Calculated properties

We ran r2SCAN on FeSi-type RuSi in P213 and found that its average volume per atom is 13 Å³/atom.